Q: What does r²SCAN+rVV10 give for Rb3Dy3US8 (R-3m)?
A: The magnitude of the U spin magnetic moment with spin-orbit coupling, excluding 4f moments is 1.72 μ_B.

Q: What does r²SCAN+rVV10 give for Rb3Dy3NpS8 (R-3m)?
A: The magnitude of the Np spin magnetic moment with spin-orbit coupling, excluding 4f moments is 2.81 μ_B.